Bi2InTe3 (bismuth indium telluride) in C2/m | r2SCAN+rVV10 | net moment: 0.00 μB per atom